Within PBEsol+D3(BJ), P2Te3 (space group C2/m) is found to have a volume of the unit cell of 233.5 Å³, a number of formula units Z of 2 and a volume per atom of 23.35 Å³.
NaPt2Se3 (space group P-3m1) was studied in r2SCAN+rVV10, where its volume of the unit cell equals 266.2 Å³, its number of atoms in the cell equals 12 and its volume per atom equals 22.18 Å³.
dilithium metasilicate (space group Cmc2_1) was studied in r2SCAN+rVV10, where its volume of the unit cell equals 231.6 Å³, its number of formula units Z equals 4 and its volume per atom equals 9.650 Å³.
Within hybrid DFT (HSE06), K2BaO2 (space group C2/c) is found to have a volume of the unit cell of 481.6 Å³, a number of formula units Z of 4 and a volume per atom of 24.08 Å³.
Within DFT (r2SCAN), SrPbSn2O6 (space group P4/mmm) (remark: doubtful) is found to have a volume of the unit cell (Z = 1) of 134.6 Å³.
Within hybrid DFT (HSE06), ordered Cd0.5Zn0.5Te (space group P3m1) is found to have a volume of the unit cell (4 atoms) of 128.4 Å³.
SrLiSeF (space group P4/nmm) was studied in PET-MAD-S 1.6 (machine-learned potential), where its volume of the unit cell equals 153.3 Å³, its number of formula units Z equals 2 and its volume per atom equals 19.16 Å³.
Within DFT (r2SCAN), SrTmCuS3 (space group Cmcm) is found to have a volume of the unit cell (24 atoms) of 509.3 Å³ and a volume per atom of 21.22 Å³.
Within DFT (r2SCAN), AgZn6AlTe2S6 (space group Pmn2_1) is found to have a volume of the unit cell of 706.9 Å³ and a number of atoms in the cell of 32.
MgZn2O3 (space group I-4m2) was studied in rigid-ion Morse (force field), where its volume of the unit cell (Z = 2) equals 141.7 Å³ and its volume per atom equals 11.81 Å³.
CsKLi4Se2S (space group P4/nmm) was studied in HSEsol, where its volume of the unit cell (Z = 2) equals 397.6 Å³ and its volume per atom equals 22.09 Å³.
Within PET-OMat-S (machine-learned potential), Zr4CoSe8 (space group C2/m) is found to have a volume of the unit cell of 596.9 Å³ and a number of atoms in the cell of 26.
NiPd2 (space group I4/mmm) was studied in DFT (r2SCAN), where its volume of the unit cell (6 atoms) equals 81.72 Å³ and its volume per atom equals 13.62 Å³.
Zn2TiGeO6 (space group R3) was studied in SevenNet-l3i5 (machine-learned potential), where its volume of the unit cell (hexagonal axes, Z = 3) equals 307.8 Å³.
AgPS (space group Pnma) was studied in WC, where its volume of the unit cell equals 242.7 Å³, its number of formula units Z equals 4 and its volume per atom equals 20.22 Å³.
KSrHf2O6 (space group P4/mmm) was studied in SevenNet-0 (machine-learned potential), where its volume of the unit cell (Z = 1) equals 143.7 Å³.